First-principles data

Q: What does rev-vdW-DF2 give for monoclinic AuBrCl2 (C2/m, No. 12)?
A: The atomic volume is 28.7 Å3/atom.

Task: estimate the DFT-r2SCAN result for monoclinic KNbWO6 (Cc, No. 9).
Answer: net magnetization 0.00 μB per atom

Task: estimate the r2SCAN+rVV10 result for cubic Sr2OsH6 (Fm-3m, No. 225).
Answer: atomic volume 12.1 Å3/atom

Task: estimate the r2SCAN+U fit to orders result for monoclinic VOF (Cm, No. 8) (transition: Curie).
Answer: θ_CW (fit to energies of magnetic configurations) 397 K, width of the magnon spectrum from mapping the energies of magnetic orders onto a spin model 194 meV and spin-wave stiffness constant from a fit to the energies of magnetic configurations 156 meV Å²
In the lab, VOF (rutile, P42/mnm) shows a Curie-Weiss temperature of -10 K.

Q: What does DFT-PBE give for the trigonal RbCu4S4 (01-12) surface (P-3m1, No. 164)?
A: The workfunction is 3.85 eV.

Q: What does DFT-r2SCAN give for BiGaO3 (R3c)?
A: The mode-averaged longitudinal polar-optical phonon energy is 61 meV, the electronic dielectric constant used for the polaron calculation is 5.52 and the zero-frequency permittivity ε(0) used in polaron modelling is 37.9.

Task: estimate the r2SCAN+rVV10 result for orthorhombic Bi2MoO5Br2 (Amm2, No. 38).
Answer: net magnetization 0.00 μB per atom

Q: What does DFT-PBEsol give for pyrite-type RuS2 (Pa-3, No. 205) (on the lattice of CuS2)?
A: The average nearest-neighbour interatomic distance is 2.297 Å and the Ru-site bond length averaged over the 6 nearest neighbours is 2.389 Å.